{"formula": "a-Ge14Te86", "xc": "r²SCAN+rVV10", "remark": "a learned potential made the glass", "static relative permittivity": 37.8}
{"formula": "Hf2MnIr", "sg": "P4/mmm", "xc": "DFT-r2SCAN", "V_zz at the Mn nucleus [×10²¹ V/m²]": -2.87, "(V_xx − V_yy)/V_zz at the Mn site": 0.00}
{"formula": "Ag2GeRb2S4", "sg": "No. 15", "xc": "r²SCAN+rVV10", "B/G": 2.14, "longitudinal sound velocity v_L [km/s]": 3.06, "transverse wave speed c_T [km/s]": 1.64, "mean acoustic wave velocity [km/s]": 1.83, "Debye temperature [K]": 185, "glass limit of κ_lat [W/(m·K)]": 0.41}
{"formula": "Y3CrAl3Ge2", "sg": "P-62m", "xc": "DFT-r2SCAN", "remark": "metallic, and in good metals electrons carry most of the heat", "B/G": 1.27, "longitudinal sound velocity v_L [km/s]": 5.95, "transverse wave speed c_T [km/s]": 3.69, "mean acoustic wave velocity [km/s]": 4.07, "Debye temperature [K]": 446, "glass limit of κ_lat [W/(m·K)]": 1.0}
{"formula": "Co3Fe4", "sg": "No. 166", "xc": "DFT-r2SCAN", "450 nm reflectance [%]": 50, "550 nm reflectance [%]": 50, "633 nm reflectance [%]": 50, "650 nm reflectance [%]": 51}
{"formula": "GeS2Sr2Te2", "sg": "No. 11", "case": "holes", "xc": "HSE06 with spin–orbit coupling", "maximum power factor per unit relaxation time (PF/τ) at 300 K [×10¹⁰ W/(m K² s)]": 2.9, "maximum power factor per unit relaxation time (PF/τ) at 600 K [×10¹⁰ W/(m K² s)]": 7.8, "maximum power factor per unit relaxation time (PF/τ) at 900 K [×10¹⁰ W/(m K² s)]": 13}
{"formula": "AgBiS8Y4", "sg": "No. 160", "case": "n-type conduction", "xc": "r²SCAN with spin–orbit coupling", "maximum power factor per unit relaxation time (PF/τ) at 300 K [×10¹⁰ W/(m K² s)]": 5.9, "maximum power factor per unit relaxation time (PF/τ) at 600 K [×10¹⁰ W/(m K² s)]": 16, "maximum power factor per unit relaxation time (PF/τ) at 900 K [×10¹⁰ W/(m K² s)]": 24}
{"formula": "Cd2MgN4W", "sg": "No. 121", "case": "on the lattice of MgZn2WN4", "xc": "HSE06+BSE", "binding energy E_b of the lowest-energy direct exciton [eV]": 0.339, "energy of the first bright exciton [eV]": 3.553, "refractive index n at 589 nm with electron-hole interaction": 2.608}
{"formula": "ordered InAs0.25P0.75", "sg": "No. 215", "case": "small hole polaron", "xc": "r²SCAN+rVV10", "remark": "no self-trapped carrier was found", "self-trapping energy E_ST [eV]": 0.00}
{"formula": "beta-CdO4U", "case": "(010)-oriented surface, 14.1 Å film", "xc": "DFT-r2SCAN", "surface electron affinity χ [eV]": 4.92}
{"formula": "amorphous Pb50Ta50 oxide", "xc": "r²SCAN+rVV10", "remark": "a learned potential made the glass", "harmonic lattice specific heat C_V at 500 K [kJ/(kg K)]": 0.280, "harmonic lattice specific heat C_V at 600 K [kJ/(kg K)]": 0.288}
{"formula": "AgCaMg", "sg": "No. 62", "case": "(001)-oriented surface, Ca-terminated, with Ag beneath", "xc": "DFT-r2SCAN", "surface energy [J/m2]": 0.81}